## Cs2Ba2Cl3Br3 (space group Pmm2)
PET-MAD-S 1.6+D3(BJ) (machine-learned potential) results
cell volume V: 449.5 Å³
number of formula units Z: 1

## As1 Fe4 Ga1 (space group P-62m)
DFT (r2SCAN) results
volume of the unit cell (Z = 3): 284.4 Å³
volume per atom: 15.80 Å³

## Al1 As4 B1 Ga2 (space group P-42m)
DFT-PBEsol results
cell volume V: 161.9 Å³
number of atoms in the cell: 8

## Ce2 La1 Pb3 Pd2 Rh1 (space group Amm2)
DFT (r2SCAN) results
unit cell volume (18 atoms): 435.8 Å³
volume per atom: 24.21 Å³

## Bi1 O6 Sc1 Ti2 (space group P4/mmm)
DFT-PBEsol results
cell volume: 115.6 Å³
number of atoms in the cell: 10

## F16 Ga1 La16 Ni7 O24 (space group P-1)
r²SCAN+U results
unit cell volume (Z = 1): 865.9 Å³

## ZrCl$_{3}$ (zirconium trichloride) (space group P-62m)
r²SCAN+D4 results
unit-cell volume (Z = 2): 217.9 Å³

## Hf1 Sn1 (space group Pm-3m)
MACE-MPA-0 (machine-learned potential) results
unit-cell volume: 45.00 Å³
number of atoms in the cell: 2
volume per atom: 22.50 Å³

## LiBTe2 (space group R3m)
DFT-PBEsol results
unit-cell volume (hexagonal axes, 12 atoms): 282.0 Å³

## Ni1 Ru7 Si6 V2 (space group Fmm2)
MACE-MPA-0 (machine-learned potential) results
unit cell volume (64 atoms): 811.7 Å³

## Au2 Ba8 In1 Rh1 (space group P2/m)
DFT (r2SCAN) results
conventional cell volume (12 atoms): 593.5 Å³

## CaF2 (space group Fm-3m)
DFT-PBE results
volume of the conventional unit cell (Z = 4): 167.1 Å³

## Mo1 O12 W3 (space group Pmm2)
DFT-PBEsol results
volume of the conventional unit cell: 222.5 Å³
number of formula units Z: 1

## SnSi5 (space group P3m1)
DFT (LDA) results
cell volume (Z = 1): 129.3 Å³

## BaPdO3 (space group P63mc)
hybrid DFT (HSE06) results
unit cell volume: 151.2 Å³
number of atoms in the cell: 10
volume per atom: 15.12 Å³

## Pb3 Te4 Zn1 (space group R3m)
hybrid DFT (HSE06) results
unit cell volume (hexagonal axes): 996.3 Å³
number of atoms in the cell: 24

## Ag1 Cu3 O2 (space group R-3m)
MACE-MPA-0+D3(BJ) (machine-learned potential) results
volume of the unit cell (hexagonal axes): 250.6 Å³
number of formula units Z: 3
volume per atom: 13.92 Å³

## CaZnAs (space group C2/m)
DFT (r2SCAN) results
volume of the conventional unit cell: 271.9 Å³
number of atoms in the cell: 12
volume per atom: 22.66 Å³

## Cu3 Mn1 Te4 (space group P-43m)
PET-OMat-S (machine-learned potential) results
unit cell volume (8 atoms): 207.8 Å³

## Ca3 Ge1 O8 Sr3 (space group C2/m)
r²SCAN+D3(BJ) results
unit cell volume (Z = 2): 455.4 Å³

## CdCl$_{2}$ (cadmium(II) chloride) (space group Pnnm)
DFT (r2SCAN) results
volume of the conventional unit cell (6 atoms): 149.6 Å³

## Ni3 Ti5 (space group P4/mmm)
DFT-PBEsol results
conventional cell volume (Z = 1): 111.3 Å³
volume per atom: 13.91 Å³

## Au2 Bi3 Sr2 (space group C2/m)
r²SCAN+rVV10 results
unit-cell volume: 401.1 Å³
number of formula units Z: 2

## In1 Ni2 Sb1 (space group Pmn2$_{1}$)
vdW-DF results
remark: doubtful: it relaxed to a cell whose proportions differ from the given one's by over 8%
unit cell volume: 148.0 Å³
number of atoms in the cell: 8

## Cs2 H6 O6 Pb1 (space group R-3)
DFT (r2SCAN) results
volume of the conventional unit cell (hexagonal axes): 599.9 Å³
number of atoms in the cell: 45
volume per atom: 13.33 Å³

## C1 Hf1 N2 Zr3 (space group C2)
PET-MAD-S 1.6 (machine-learned potential) results
volume of the conventional unit cell (Z = 2): 196.9 Å³
volume per atom: 14.06 Å³

## TaC (tantalum monocarbide) (space group P-62m)
DFT (r2SCAN) results
cell volume V: 72.96 Å³
number of atoms in the cell: 6

## SnPb3O4 (space group I4mm)
rev-vdW-DF2 results
cell volume: 316.9 Å³
number of atoms in the cell: 16
volume per atom: 19.80 Å³

## Cu1 N2 Nb1 (space group R-3m)
hybrid DFT (HSE06) results
cell volume (hexagonal axes, 12 atoms): 147.8 Å³

## HfSn2S5Se (space group P3m1)
r²SCAN+D3(BJ) results
unit cell volume (9 atoms): 210.0 Å³

## Cu1 Na2 S4 Sb1 (space group Pmm2)
PET-OMat-S (machine-learned potential) results
volume of the conventional unit cell: 206.7 Å³
number of atoms in the cell: 8

## Ag8 Y3 (space group C2/m)
DFT (r2SCAN) results
unit cell volume: 448.8 Å³
number of formula units Z: 2
volume per atom: 20.40 Å³